DFT results

Compound & Symmetry & Theory & Remark & Result & observed \\
\hline
Ag2B4O7 & P-1 & r²SCAN & - & energy above hull 10 meV/atom; cohesive energy 5.90 eV/atom; density 4.51 g/cm³ & - \\
Ra2MgSb2 & Ibam & r2SCAN+rVV10 & - & energy above hull 0.0 meV/atom; cohesive energy 3.22 eV/atom; density 6.00 g/cm³; formation energy with spin-orbit coupling -1.073 eV/atom & - \\
HgCdTe2 & Pnma & r2SCAN+rVV10 & - & energy above hull 126 meV/atom; cohesive energy 1.98 eV/atom; density 5.89 g/cm³; formation energy with spin-orbit coupling -0.216 eV/atom & - \\
C32H20B2F20P2 & P-1 & r2SCAN+rVV10 & - & energy above hull 445 meV/atom; cohesive energy 4.92 eV/atom; density 1.85 g/cm³ & - \\
C17H15BrO4 & P-1 & r2SCAN+rVV10 & - & energy above hull 231 meV/atom; cohesive energy 5.04 eV/atom; density 1.63 g/cm³ & - \\
BaLaInS4 & P21/m & r2SCAN+rVV10 & - & energy above hull 88 meV/atom; cohesive energy 4.92 eV/atom; density 4.49 g/cm³ & - \\
Ga4GeSb2Te & I-42m & r2SCAN+rVV10 & - & energy above hull 5 meV/atom; cohesive energy 3.25 eV/atom; density 5.49 g/cm³; formation energy with spin-orbit coupling -0.208 eV/atom & - \\
BaCuZn2F8 & P-1 & r²SCAN & - & energy above hull 102 meV/atom; cohesive energy 4.05 eV/atom; density 4.60 g/cm³ & - \\
Rb2Si2S5 & C2/c & r2SCAN+rVV10 & - & energy above hull 0.0 meV/atom; cohesive energy 4.14 eV/atom; density 2.62 g/cm³ & - \\
C18H34CoN4O14 & P-1 & r2SCAN+rVV10 & - & energy above hull 94 meV/atom; cohesive energy 4.57 eV/atom; density 1.59 g/cm³ & - \\
RbK3Cu2P2 & Pm & r2SCAN+rVV10 & - & energy above hull 3 meV/atom; cohesive energy 2.79 eV/atom; density 3.10 g/cm³ & - \\
Cu3Zn3Te2O12 & I2_13 & r2SCAN+U & - & energy above hull 24 meV/atom; density 6.28 g/cm³; formation energy with spin-orbit coupling -1.236 eV/atom & - \\
C5H5N3O & P21/c & r2SCAN+rVV10 & - & energy above hull 195 meV/atom; cohesive energy 4.99 eV/atom; density 1.61 g/cm³ & - \\
IrSbSe & P2_1/c & r²SCAN & - & energy above hull 21 meV/atom; cohesive energy 4.59 eV/atom; density 10.42 g/cm³; formation energy with spin-orbit coupling -0.515 eV/atom & IrSbSe (pyrite type, P213): density = 11.04 g/cm³ (298 K, ordered, X-ray density) \\
Tl2TcCl6 & P-3m1 & r2SCAN+rVV10 & - & energy above hull 23 meV/atom; cohesive energy 3.35 eV/atom; density 5.20 g/cm³; formation energy with spin-orbit coupling -1.170 eV/atom & - \\
PtSnF6 & C2/m & r2SCAN+rVV10 & - & energy above hull 91 meV/atom; cohesive energy 3.90 eV/atom; density 6.27 g/cm³; formation energy with spin-orbit coupling -2.034 eV/atom & - \\
CoSb2O3Br2 & P-1 & r2SCAN+U+rVV10 & - & energy above hull 0.0 meV/atom; density 5.23 g/cm³; formation energy with spin-orbit coupling -1.215 eV/atom & - \\
Ho2(CO3)3 & I213 & r²SCAN & 4f levels left out & energy above hull 0.0 meV/atom; density 4.55 g/cm³ & - \\
Cs2NiAuBr6 & I4/mmm & r2SCAN+U+rVV10 & - & energy above hull 78 meV/atom; density 5.43 g/cm³; formation energy with spin-orbit coupling -1.064 eV/atom & - \\
Na2TmSbS4 & P2/m & r²SCAN & 4f levels left out & energy above hull 29 meV/atom; density 4.31 g/cm³; formation energy with spin-orbit coupling -1.446 eV/atom & - \\
SrAuScTe3 & Pnma & r2SCAN+rVV10 & - & energy above hull 51 meV/atom; cohesive energy 4.16 eV/atom; density 6.89 g/cm³; formation energy with spin-orbit coupling -1.239 eV/atom & - \\
RbCaInF6 & Imma & r²SCAN & - & energy above hull 72 meV/atom; cohesive energy 4.47 eV/atom; density 3.29 g/cm³ & - \\
Ba3Pu2O7 & I4/mmm & r²SCAN & - & energy above hull 29 meV/atom; cohesive energy 5.93 eV/atom; density 7.83 g/cm³; formation energy with spin-orbit coupling -3.242 eV/atom & - \\
Ca4Sb2S & I-42d & r2SCAN+rVV10 & - & energy above hull 68 meV/atom; cohesive energy 4.02 eV/atom; density 3.71 g/cm³; formation energy with spin-orbit coupling -1.512 eV/atom & - \\